S1 Se1 Te2 Zn4 [Cm] by DFT-PBEsol -> unit cell volume 387.9 Å³, number of formula units Z 2
L10 CoPt by MEAM (force field) -> unit cell volume 27.01 Å³, number of formula units Z 1
BaVS3 [P63/mmc] by DFT-PBEsol -> unit cell volume 211.5 Å³, number of atoms in the cell 10
Co1 F7 Hf1 Tl1 [Cmcm] by PBE+U -> unit cell volume (Z = 4) 596.0 Å³, volume per atom 14.90 Å³
Zr4PdPt3Ge4 [Pm] by PET-OMat-S (machine-learned potential) -> unit cell volume (Z = 1) 208.8 Å³
S1 Ti1 [I4$_{1}$md] by DFT (r2SCAN) -> unit cell volume 118.7 Å³, number of formula units Z 4
Pb1 Sr1 Te2 [P4/mmm] by DFT-PBEsol -> unit cell volume 139.8 Å³, number of atoms in the cell 4
spinel ZnCr$_{2}$Se$_{4}$ by vdW-DF2 -> unit cell volume 1295 Å³, number of atoms in the cell 56, volume per atom 23.12 Å³
In2 La2 Mg1 Zn1 [C2/m] by DFT (r2SCAN) -> unit cell volume 332.1 Å³, number of atoms in the cell 12
As6 Cd1 Ge3 Zn2 [C2] by optB88-vdW -> unit cell volume (Z = 2) 602.9 Å³
Ba3 Hf2 Se7 [I4/mmm] by r2SCAN+rVV10 -> unit cell volume (24 atoms) 710.6 Å³
Ir2OsO6 [Pbcn] by DFT (r2SCAN) -> unit cell volume (Z = 4) 380.5 Å³
As1 Nb3 Te3 [P6$_{3}$/m] by DFT (r2SCAN) -> unit cell volume (Z = 2) 341.6 Å³
Ga1 Ir1 Li1 Ta1 [F-43m] by DFT (r2SCAN) -> unit cell volume (16 atoms) 229.0 Å³
Al1 Cs1 Hg2 Te4 [P3$_{1}$21] by DFT (r2SCAN) -> unit cell volume 939.6 Å³, number of atoms in the cell 24, volume per atom 39.15 Å³
Gd1 Ge1 H1 Pt1 [P-6m2] by DFT (r2SCAN) -> unit cell volume 62.80 Å³, number of atoms in the cell 4
H2 Li1 O2 P1 [C2/m] by r2SCAN+D4 -> unit cell volume 294.7 Å³, number of atoms in the cell 24, volume per atom 12.28 Å³
As4 Ga5 Sb1 [I-4] by DFT (LDA) -> unit cell volume (20 atoms) 464.8 Å³
Al2 Ir1 Pt1 [Cmmm] by vdW-DF-cx -> unit cell volume 111.8 Å³, number of atoms in the cell 8, volume per atom 13.97 Å³
Ba2SrNi3O9 [R-3c] by r2SCAN+U+rVV10 -> unit cell volume (hexagonal axes) 1095 Å³, number of formula units Z 6, volume per atom 12.17 Å³
Ge2 Mn2 Ti1 [I4/mmm] by DFT-PBE -> unit cell volume (Z = 2) 149.3 Å³
rock-salt YN by rSCAN -> unit cell volume 116.4 Å³, number of formula units Z 4
O10 Pb2 Sr2 Ti3 [Imm2] by rev-vdW-DF2 -> unit cell volume (Z = 2) 442.7 Å³, volume per atom 13.02 Å³
Ag3 Hf1 O5 Rh1 [Pc] by DFT (r2SCAN) -> unit cell volume (80 atoms) 1122 Å³
O6 Pb1 Sn2 Zr1 [P4/mmm] by SevenNet-l3i5 (machine-learned potential) -> unit cell volume (Z = 1) 152.1 Å³
Ac2 Fe1 O8 Pu1 [P-1] by r2SCAN+U -> unit cell volume 182.9 Å³, number of atoms in the cell 12
Ce1 Cl6 Na1 Sn1 [P-31c] by r2SCAN+U -> unit cell volume 531.2 Å³, number of atoms in the cell 18
B4 Co4 Mg1 [P4$_{2}$/nmc] by DFT (r2SCAN) -> unit cell volume 161.6 Å³, number of atoms in the cell 18
Ag3Al2V3O12 [Ia-3d] by r2SCAN+rVV10 -> unit cell volume (160 atoms) 1818 Å³
Co1 Mn1 S1 [P4/nmm] by DFT-PBEsol -> unit cell volume (Z = 2) 79.74 Å³
MgGeSbAsO8 [Cm] by hybrid DFT (HSE06) -> unit cell volume 288.1 Å³, number of formula units Z 2, volume per atom 12.00 Å³
Al1 Cl6 Li1 Rb2 [Fm-3m] by MACE-MPA-0 (machine-learned potential) -> unit cell volume (Z = 4) 998.5 Å³